Computed values

DFT-r2SCAN run on Pt₂Rh₄Sc₂B (I4/mmm) finished: mean Bader basin volume (Sc) = 9.6 Å³, mean Bader basin volume (Rh) = 16.6 Å³, mean Bader basin volume (Pt) = 19.1 Å³, mean Bader basin volume (B) = 5.4 Å³
DFT-r2SCAN run on Rh₂PbNa₂O₆ (C2/m) finished: hole mass (at 4° from a) = 2.3 m_e, hole mass (along b) = 4.5 m_e, hole mass (at 4° from the normal to the ab plane) = 15 m_e
DFT (LDA) run on ZnPt₂ScCa (I4̄m2) finished: density of states within about 0.2 eV of the Fermi level = 0.487 states/eV per atom
DFT-r2SCAN run on Au₃ScY₂O₆ (C2/m) finished: lowest optical phonon at the zone centre (negative if imaginary) = -39.61 cm⁻¹, mean electronic relative permittivity = 5.563, long-wavelength refractive index (mean over directions) = 2.359
DFT-r2SCAN run on Au₅Pd₆Mg (Immm) finished: mean interband ε2 from 800 to 2500 nm = 31
DFT-PBEsol run on PbSnPd₅ (P4/mmm), -0.5% uniaxial deformation along [001] finished: density of states within about 0.2 eV of the Fermi level = 0.238 states/eV per atom, energy relative to the unstrained cell = 0.142 meV/atom, uniaxial stress, positive in tension = -0.453 GPa
r²SCAN+rVV10 run on FeS₂O₈ (C2/m), (112) slab, top layer O, then O finished: surface energy = 0.34 J/m²
r²SCAN+D3(BJ) run on Ta₂LiNaO₆ (R3), ordered R3 structure with 46% unlike-atom pairs finished: volume = 11.8 Å³ per atom
G₀W₀@r²SCAN run on CaSiN2 (Pbca), on the r2SCAN structure finished: calculated least direct gap = 5.37 eV [lab value: optical gap = 4.16 eV (orthorhombic, powder, diffuse reflection spectrum)]
r²SCAN+rVV10 run on BeRbI₃ (C2/m) finished: volume = 37.5 Å³ per atom
DFT-r2SCAN run on Y₅Ge₃ (P6₃/mcm) finished: highest mode slope = 4.4 cm-1/GPa, highest mode Gruneisen parameter = 1.52, least Gruneisen parameter of modes from 50 cm-1 = 0.7, bulk modulus = 73 GPa
DFT-r2SCAN run on RuSrO₃ (Cmcm) finished: electron density of states mass = 3.5 m_e, effective density of conduction states at 300 K = 1.7e+20 per cm³, distance to the next conduction band of its spin = 0.00 eV, hole mass = 2.1 m_e, hole density of states mass = 17 m_e, effective density of valence states at 300 K = 1.7e+21 per cm³
DFT-r2SCAN run on Sc₃Y₂Se₆ (C2/m) finished: states at the Fermi level = 0.47 per eV per atom
r²SCAN+SOC run on orthorhombic PbSrO₃ (remark: The undoped crystal's own electrons and holes change the coefficient by 10 μV/K or more up to 10¹⁹ per cm³ at 900 K, and the second set's often at heavier doping and lower temperature too. Those values hang on the gap, and on giving electrons and holes the same relaxation time. r2SCAN usually makes a gap too narrow) finished: undoped Seebeck coefficient with scattering by density of states (600 K) = -824 μV/K, undoped Seebeck coefficient with scattering by density of states (900 K) = -563 μV/K
r²SCAN+rVV10 run on RuBrCl₅ (C2/c) finished: volume = 25.3 Å³ per atom
DFT-r2SCAN run on Zn₅CuPt₂ (I4/mmm) finished: plasma frequency = 7.73 eV, rms Fermi velocity = 10.3 ×10⁵ m/s, resistivity times mean free path = 8.72 ×10⁻¹⁶ Ω m², lowest plasma frequency = 6.97 eV, highest plasma frequency = 8.09 eV, resistivity times mean free path along best axis = 7.99 ×10⁻¹⁶ Ω m²
DFT (LDA) run on Ni8SnAs2 (P-1) finished: density of states within about 0.4 eV of the Fermi level = 0.730 states/eV per atom
r²SCAN+U run on CrOF (P2₁/m) finished: formation energy = -2.58 eV per atom
r²SCAN+SOC run on KBiTe2O8 (C2/c) finished: valence spin splitting = 0.00 meV, valence spin splitting coefficient α = 0.00 eV Å, conduction spin splitting = 0.00 meV, conduction spin splitting coefficient α = 0.00 eV Å
r²SCAN+rVV10 run on ZrSe₂S (P2₁/m) finished: highest phonon frequency = 356 cm-1, highest longitudinal phonon frequency at gamma = 356 cm-1, mean phonon frequency = 180 cm-1, Debye temperature of the mean phonon frequency = 346 K, widest phonon gap = 8 cm-1, zero point energy = 33.6 meV/atom
r²SCAN+rVV10 run on amorphous (HfO₂)₀.₄₆(BaO)₀.₃₉₁(La₂O₃)₀.₁₄₉ (remark: a learned potential made the glass; this method failed its lab check; its conductivities tend to be low) finished: Allen-Feldman thermal conductivity (600 K) = 0.675 W/(m K)
DFT-HSE06 run on KYPo2 (R-3m) finished: calculated band gap = 1.68 eV
DFT-r2SCAN run on PdCrV₂ (P4/mmm) finished: states at the Fermi level = 0.93 per eV per atom
HSE06+SOC run on Al₃GaN₄ (Pmn2₁), holes finished: highest power factor over relaxation time (300 K) = 12 ×10¹⁰ W/(m K² s), highest power factor over relaxation time (600 K) = 35 ×10¹⁰ W/(m K² s), highest power factor over relaxation time (900 K) = 57 ×10¹⁰ W/(m K² s)
DFT-r2SCAN run on KC2N2I (C2/m), +1% uniaxial strain along [010] finished: lattice constant a = 7.350 Å, lattice constant b = 4.574 Å, lattice constant c = 8.984 Å, density = 2.402 g/cm³, mean distance to the nearest neighbour = 1.632 Å, shortest distance from K to its first shell of neighbours = 2.844 Å
TASK run on Al2GeO4 (Ama2) finished: calculated excess of the least direct gap over the band gap in TASK = 0.08 eV
DFT-r2SCAN run on MoVC (R3̄m) finished: volume = 11.7 Å³ per atom
DFT-r2SCAN run on Ca3Pd4 (R-3) finished: states at the Fermi level per eV per atom of its element (Ca 3d) = 0.29, states at the Fermi level per eV per atom of its element (Pd 4d) = 0.17
r²SCAN+SOC run on Cu₅RhPt₂ (I4/mmm) finished: volume = 12.8 Å³ per atom
DFT-r2SCAN run on Nd₄Ge₃S₁₂ (R3c) (remark: 4f levels left out) finished: energy above hull = 0.0 meV/atom, density = 4.49 g/cm³ [lab value: density = 4.606 g/cm³ (trigonal, calculated from X-ray cell)]
DFT-r2SCAN run on PdNiAs (P6̄2m), Ni–Pd exchange defect, charge: 0 finished: energy to exchange two nearby atoms = 0.35 eV
DFT-HSE06 run on CaTeS2Br (P21/m) finished: calculated band gap with spin-orbit coupling = 0.00 eV